r2SCAN predicts that monoclinic Au2 La3 Si4 (C2/m) has an E above hull of 1 meV per atom, a cohesive energy E_c of 5.06 eV/atom, an electronic density of states at the Fermi level N(E_F) of 0.48 per eV per atom, a Sommerfeld constant without mass enhancement of 10.17 mJ/(mol K²), a density ρ of 7.45 g/cm3 and a heat of formation with spin-orbit effects included of -0.938 eV/atom.
r2SCAN gives orthorhombic Au1 Hf1 Zn3 (Pnma) an E above hull of 80 meV per atom, a cohesive energy E_c of 3.07 eV/atom, an electronic density of states at the Fermi level N(E_F) of 0.38 per eV per atom, a Sommerfeld constant without mass enhancement of 4.45 mJ/(mol K²), a density ρ of 11.37 g/cm3 and a heat of formation with spin-orbit effects included of -0.239 eV/atom.
r2SCAN gives delafossite CuInO2 a S_vib(50 K) of 10.0 J/(mol K), a S_vib(100 K) of 30.0 J/(mol K), a S_vib(200 K) of 66.4 J/(mol K), a S_vib(298 K) of 95.6 J/(mol K), a S_vib(600 K) of 157.2 J/(mol K) and a S_vib(1000 K) of 206.4 J/(mol K).
r2SCAN predicts that tetragonal Pt6 Rh1 Zn1 (P4/mmm) has an E above hull of 21 meV per atom, a cohesive energy E_c of 5.31 eV/atom, an electronic density of states at the Fermi level N(E_F) of 1.12 per eV per atom, a Sommerfeld constant without mass enhancement of 21.12 mJ/(mol K²), a density ρ of 18.65 g/cm3 and a heat of formation with spin-orbit effects included of -0.174 eV/atom.